PET-MAD, harmonic, on a structure that the potential relaxed and DFT didn't gives SnNbF6 (Cmce) a ratio of the lowest phonon gap's upper edge to its lower (1 if there is no gap) by a learned potential of 1, a zero-point energy by a learned potential of 49.5 meV per atom and a vibrational entropy at 298 K by a learned potential of 201.6 J/(mol K).
r2SCAN predicts that MgCa2F6 (P42/mnm) has an isochoric heat capacity (50 K) of 32.4 J/(mol K), an isochoric heat capacity (100 K) of 89.1 J/(mol K), an isochoric heat capacity (200 K) of 162.0 J/(mol K), an isochoric heat capacity (298 K) of 191.7 J/(mol K), an isochoric heat capacity (600 K) of 215.1 J/(mol K) and an isochoric heat capacity (1000 K) of 221.4 J/(mol K).
r²SCAN+rVV10 predicts that SnLa4Te3 (I4/mmm) has an energy above hull of 0.0 meV/atom, a cohesive energy of 5.16 eV/atom, a states at Fermi level of 0.45 per eV per atom, an unenhanced Sommerfeld coefficient of 8.40 mJ/(mol K²), a density of 6.41 g/cm³ and a formation energy with spin-orbit coupling of -1.670 eV/atom.
r2SCAN gives Pt12PdFe3 (P4/mmm) an energy above hull of 0.0 meV/atom, a cohesive energy of 5.64 eV/atom, a states at Fermi level of 0.69 per eV per atom, an unenhanced Sommerfeld coefficient of 25.9 mJ/(mol K²), a density of 18.33 g/cm³ and a formation energy with spin-orbit coupling of -0.227 eV/atom.
PBEsol+DMFT gives Ni2ReCa2 (C2/m) (using the Ca2MnNi2 cell parameters) an electronic heat capacity coefficient γ of 13.785 mJ/(mol K²).
r²SCAN+rVV10 predicts that PaCs4O5 (I4) has an energy above hull of 38 meV/atom, a cohesive energy of 4.71 eV/atom, a states at Fermi level of 0.68 per eV per atom, an unenhanced Sommerfeld coefficient of 16.1 mJ/(mol K²), a density of 5.87 g/cm³ and a formation energy with spin-orbit coupling of -2.333 eV/atom.
r2SCAN predicts that PtPd4La2Ge3 (P-4m2) has an energy above hull of 91 meV/atom, a cohesive energy of 4.99 eV/atom, a states at Fermi level of 0.55 per eV per atom, an unenhanced Sommerfeld coefficient of 13.0 mJ/(mol K²), a density of 9.48 g/cm³ and a formation energy with spin-orbit coupling of -0.820 eV/atom.
r2SCAN predicts that WVNb2 (Fm-3m) has an energy above hull of 55 meV/atom, a cohesive energy of 6.38 eV/atom, a states at Fermi level of 0.94 per eV per atom, an unenhanced Sommerfeld coefficient of 8.84 mJ/(mol K²), a density of 10.53 g/cm³ and a formation energy with spin-orbit coupling of 0.001 eV/atom.
r²SCAN+U, quasi-harmonic to first order, at constant pressure, with the electrons' part, if any gives VHfO4 (P2/c) a heat capacity at constant pressure at 300 K by r2SCAN+U of 111.0 J/(mol K).
r2SCAN gives AuPdSrBa (Amm2) an energy above hull of 8 meV/atom, a cohesive energy of 3.54 eV/atom, a states at Fermi level of 0.44 per eV per atom, an unenhanced Sommerfeld coefficient of 4.12 mJ/(mol K²), a density of 7.24 g/cm³ and a formation energy with spin-orbit coupling of -0.702 eV/atom.
PBEsol+DMFT gives Al5Ni4Co (P3m1) an electronic heat capacity coefficient γ of 23.49 mJ/(mol K²).
r²SCAN+rVV10 predicts that amorphous Zr50Bi40Ti10 oxide (remark: a learned potential made the glass) has a vibrational entropy at 300 K of 2.71 k_B per atom and a zero-point energy of 61.2 meV/atom.
r2SCAN gives Fe2YLaSi2 (P4mm) an energy above hull of 81 meV/atom, a cohesive energy of 4.95 eV/atom, a states at Fermi level of 0.68 per eV per atom, an unenhanced Sommerfeld coefficient of 9.66 mJ/(mol K²) and a density of 5.60 g/cm³.
PET-OMAD-S (machine-learned potential) predicts that silica (SiO2) (C2221) (at 4 gigapascals) has a lowest optical phonon at the zone centre (negative if imaginary) of 55.15 cm⁻¹, a mean linear thermal expansion coefficient at 300 K of 10.13 10⁻⁶/K, a mean Grüneisen parameter at 300 K of 0.565, a heat capacity at constant pressure at 300 K of 45.03 J/(mol K) and an entropy at 298.15 K of 44.67 J/(mol K). In the lab, SiO2 (amorphous, fused silica) at ambient pressure shows a linear thermal expansion coefficient of 0.54 10⁻⁶/K (fibre). In the lab, SiO2 (low quartz (α), P3121) at ambient pressure shows a heat capacity of 44.39 J/(mol K) (298 K). In the lab, SiO2 (phase not stated) at ambient pressure shows a standard entropy of 42 J/(mol K) (298 K). In the lab, SiO2 (α-quartz, P3121) at ambient pressure shows a Grüneisen parameter of 0.667 (293 K, from measured expansion, bulk modulus and heat capacity).
r²SCAN+rVV10 gives half-Heusler yttrium platinum bismuthide (YPtBi) an energy above hull of 0.0 meV/atom, a cohesive energy of 5.49 eV/atom, a states at Fermi level of 0.01 per eV per atom, an unenhanced Sommerfeld coefficient of 0.06 mJ/(mol K²), a density of 11.01 g/cm³ and a formation energy with spin-orbit coupling of -1.096 eV/atom.
a learned potential, harmonic, at constant volume, on a structure that the potential relaxed and DFT didn't predicts that chromium niobate (CrNbO4) (P-421m) has a harmonic heat capacity at 298 K by a learned potential of 108.6 J/(mol K).
r2SCAN gives melt-quenched amorphous Fe59Si18P23 (remark: a learned potential made the glass) a vibrational entropy at 300 K of 3.08 k_B per atom and a zero-point energy of 45.5 meV/atom.
r2SCAN gives In5ZnSr6 (Cmmm) an energy above hull of 29 meV/atom, a cohesive energy of 2.50 eV/atom, a states at Fermi level of 0.52 per eV per atom, an unenhanced Sommerfeld coefficient of 14.8 mJ/(mol K²) and a density of 4.91 g/cm³.
r2SCAN gives ThPtIn (P-62m) an energy above hull of 0.0 meV/atom, a cohesive energy of 5.76 eV/atom, a states at Fermi level of 0.41 per eV per atom, an unenhanced Sommerfeld coefficient of 2.91 mJ/(mol K²), a density of 12.88 g/cm³ and a formation energy with spin-orbit coupling of -1.086 eV/atom.
r2SCAN gives Ag3MgSr4 (Pmm2) an energy above hull of 26 meV/atom, a cohesive energy of 2.40 eV/atom, a states at Fermi level of 0.59 per eV per atom, an unenhanced Sommerfeld coefficient of 11.12 mJ/(mol K²) and a density of 4.33 g/cm³.
r²SCAN+U gives Yb2VF8 (P-1) an energy above hull of 0.0 meV/atom, a states at Fermi level of 1.04 per eV per atom, an unenhanced Sommerfeld coefficient of 26.8 mJ/(mol K²), a density of 6.33 g/cm³ and a formation energy with spin-orbit coupling of -3.904 eV/atom.
PBEsol+DMFT predicts that Co4Lu2GdLaSi4 (Imm2) has an electronic heat capacity coefficient γ of 20.52 mJ/(mol K²).
r2SCAN predicts that AlZn2BaSi (I4mm) has an energy above hull of 43 meV/atom, a cohesive energy of 2.95 eV/atom, a states at Fermi level of 0.32 per eV per atom, an unenhanced Sommerfeld coefficient of 3.75 mJ/(mol K²) and a density of 5.00 g/cm³.
r²SCAN+rVV10 gives Bi2Sc3Se (C2/m) an energy above hull of 41 meV/atom, a cohesive energy of 4.56 eV/atom, a states at Fermi level of 0.43 per eV per atom, an unenhanced Sommerfeld coefficient of 6.06 mJ/(mol K²), a density of 7.14 g/cm³ and a formation energy with spin-orbit coupling of -1.140 eV/atom.
r²SCAN+U predicts that VCrSr2O6 (Fm-3m) has a vibrational entropy (50 K) of 10 J/(mol K), a vibrational entropy (100 K) of 46 J/(mol K), a vibrational entropy (200 K) of 128 J/(mol K), a vibrational entropy (298 K) of 199 J/(mol K), a vibrational entropy (600 K) of 351 J/(mol K) and a vibrational entropy (1000 K) of 473 J/(mol K).
r2SCAN predicts that PtIn5 (I4/mcm) has an energy above hull of 39 meV/atom, a cohesive energy of 3.22 eV/atom, a states at Fermi level of 0.19 per eV per atom, an unenhanced Sommerfeld coefficient of 2.64 mJ/(mol K²), a density of 9.20 g/cm³ and a formation energy with spin-orbit coupling of -0.263 eV/atom.
r²SCAN+rVV10 gives Au2O7Se2 (Pba2) a vibrational entropy (50 K) of 32 J/(mol K), a vibrational entropy (100 K) of 81 J/(mol K), a vibrational entropy (200 K) of 172 J/(mol K), a vibrational entropy (298 K) of 245 J/(mol K), a vibrational entropy (600 K) of 407 J/(mol K) and a vibrational entropy (1000 K) of 540 J/(mol K).
PBEsol+DMFT gives Al3Ni3Ru2Si2 (Amm2) (ε_biax = +1% in the (001) plane) an electronic heat capacity coefficient γ of 6.76 mJ/(mol K²).
PBEsol+DMFT gives FeCuSb (P4/nmm) an electronic heat capacity coefficient γ of 58.44 mJ/(mol K²).
r2SCAN gives Co5AgS8 (F-43m) a vibrational entropy (50 K) of 18 J/(mol K), a vibrational entropy (100 K) of 77 J/(mol K), a vibrational entropy (200 K) of 218 J/(mol K), a vibrational entropy (298 K) of 332 J/(mol K), a vibrational entropy (600 K) of 557 J/(mol K) and a vibrational entropy (1000 K) of 732 J/(mol K).
r2SCAN gives Al2NiY6 (P-62m) an energy above hull of 31 meV/atom, a cohesive energy of 4.36 eV/atom, a states at Fermi level of 0.72 per eV per atom, an unenhanced Sommerfeld coefficient of 15.21 mJ/(mol K²) and a density of 4.48 g/cm³.
r2SCAN gives Pb-doped NiIn (Pb on 4/12 In sites) a volume change on forming from the elements of -9.04 %, a heat of formation of -0.1276 eV/atom and an energy above competing phases of 0.0207 eV/atom.